First-principles data

Cs2Sb in Pnma | optB88-vdW | volume of the conventional unit cell (Z = 8): 1140 Å³
Al2InGaPSb3 in #38 | PBEsol | volume of the conventional unit cell: 447.6 Å³ | number of formula units Z: 2
lithium ruthenium osmium boride (LiRu2Os3B9) in #189 | r2SCAN | volume of the conventional unit cell: 289.2 Å³ | number of formula units Z: 2
calcium zinc nitride (CaZn2N2) in #73 | r2SCAN | volume of the conventional unit cell: 1102 Å³ | number of atoms in the cell: 80 | volume per atom: 13.78 Å³
C7H13Cl2N3OPt in #2 | r2SCAN+rVV10 | volume of the conventional unit cell: 543.2 Å³ | number of atoms in the cell: 54 | volume per atom: 10.06 Å³
aluminum indium selenide (AlInSe2) in #160 | PBEsol | volume of the conventional unit cell (hexagonal axes): 270.9 Å³ | number of formula units Z: 3
chalcopyrite CuTlSe2 | WC | volume of the conventional unit cell: 416.5 Å³ | number of atoms in the cell: 16
TmRuSn2 intermetallic in #63 | r2SCAN | volume of the conventional unit cell: 338.6 Å³ | number of atoms in the cell: 16 | volume per atom: 21.16 Å³
Zn2GeSiN4 in #6 | PET-OMAD-S (machine-learned potential) | volume of the conventional unit cell (8 atoms): 87.88 Å³
CuCoCl3I in P1 | SevenNet-l3i5 (machine-learned potential) | volume of the conventional unit cell (6 atoms): 182.4 Å³
LaAuInGa2 in Imm2 | N12 | volume of the conventional unit cell (10 atoms): 215.7 Å³
Li2MgSnSe2Te2 in #5 | r2SCAN | volume of the conventional unit cell (Z = 2): 462.9 Å³
B1 BaSe | PBE | volume of the conventional unit cell: 295.1 Å³ | number of formula units Z: 4 | volume per atom: 36.89 Å³
molybdenum sulfide (MoS2) in #8 | GFN1-xTB (tight binding) (remark: doubtful: it relaxed to a cell whose proportions differ from the given one's by over 8%) | volume of the conventional unit cell (Z = 2): 106.8 Å³ | volume per atom: 17.79 Å³
CaHOBr in #186 | LAK | volume of the conventional unit cell: 139.9 Å³ | number of atoms in the cell: 8
LuSc3S4F4 in #107 | PBEsol | volume of the conventional unit cell: 330.8 Å³ | number of atoms in the cell: 24
Y2BC2 in #139 | r2SCAN+rVV10 | volume of the conventional unit cell (Z = 2): 143.5 Å³
barium aluminum hafnium oxide (BaAl2HfO6) in #11 | PBEsol | volume of the conventional unit cell: 273.7 Å³ | number of formula units Z: 2
WZrSeTe3 in #156 | rev-vdW-DF2 | volume of the conventional unit cell (6 atoms): 159.1 Å³ | volume per atom: 26.52 Å³
alpha-SnO | LDA | volume of the conventional unit cell: 65.89 Å³ | number of atoms in the cell: 4
molybdenum boride (Mo3B) in #63 | r2SCAN | volume of the conventional unit cell (Z = 4): 210.2 Å³
SrOsOF4 in #15 | r2SCAN | volume of the conventional unit cell: 445.8 Å³ | number of formula units Z: 4
tantalum niobium nitride (Ta5Nb3N6) in #12 | HSE06 | volume of the conventional unit cell: 326.2 Å³ | number of formula units Z: 2
sodium gallium selenide (NaGaSe2) in #122 | r2SCANh | volume of the conventional unit cell (Z = 4): 419.2 Å³
V4SiO9 in Pc | r2SCAN+U | volume of the conventional unit cell: 327.9 Å³ | number of atoms in the cell: 28 | volume per atom: 11.71 Å³
europium gadolinium silver sulfide (EuGdAgS3) in #12 | r2SCAN+rVV10 | volume of the conventional unit cell: 549.1 Å³ | number of formula units Z: 4
Si8C6O7 in #162 | r2SCAN | volume of the conventional unit cell (21 atoms): 258.5 Å³ | volume per atom: 12.31 Å³
CuGe2P2 in #1 | r2SCAN | volume of the conventional unit cell: 191.6 Å³ | number of formula units Z: 2 | volume per atom: 19.16 Å³
Al5NP3Sb in #8 | SevenNet-l3i5 (machine-learned potential) | volume of the conventional unit cell: 392.0 Å³ | number of formula units Z: 2 | volume per atom: 19.60 Å³
GePS3 in #7 | rVV10 | volume of the conventional unit cell (Z = 4): 459.0 Å³
MgCd5Se3Te3 in #156 | optB86b-vdW | volume of the conventional unit cell: 379.5 Å³ | number of formula units Z: 1
Li2MgPb in P63/mmc | MACE-MPA-0 (machine-learned potential) | volume of the conventional unit cell (Z = 2): 181.7 Å³